DFT results

## Ca3Mg21Mn4O32 in Cmmm
r²SCAN+U results
magnetic moment: 0.00 μB per formula unit

## beta-GaS in P63/mmc
DFT-r2SCAN results
magnetic moment: 0.00 μB/formula unit

## LiVSiO4 in Cmcm
DFT-r2SCAN results
magnetic moment: 0.00 μB per formula unit

## Cu8O7 in Cm
DFT-r2SCAN results
magnetic moment per formula unit: 0.00 μB